First-principles data

We ran r2SCAN+rVV10 on the (20-1) facet of Ba2PdAs2 (barium palladium arsenide) [C2/m] (outermost layer As, subsurface Ba) and found that its electron work function is 3.03 eV.

When the (10-11) facet of PtB (platinum monoboride) [R-3m] (outermost layer Pt, subsurface B) is calculated with DFT-r2SCAN, the electron work function is 5.13 eV.